Computed values

CaCu₈Zn₃ (space group P3m1, no. 156) | r2SCAN | R(450 nm) 62 % | R(550 nm) 65 % | R(633 nm) 74 % | R(650 nm) 76 %